We ran r²SCAN on AgPS (Pnma) (-1.2% biaxial strain in the (001) plane) and found that its longest P bond length in the first coordination shell is 2.406 Å and its perpendicular strain ε_⊥ along the (001) normal is 1.253 %.